Computed values

- rhombohedral antimony: LDA conventional cell volume (hexagonal axes, 6 atoms) 175.0 Å³
- copper(I) tetrabromoaluminate in I-4: GGA-PBEsol conventional cell volume (Z = 2) 343.6 Å³
- MgCo6Ge6 in P6/mmm: GGA-PBEsol conventional cell volume (13 atoms) 164.6 Å³
- TaWS3Se in P3m1: PBE+D3(BJ) conventional cell volume (6 atoms) 112.3 Å³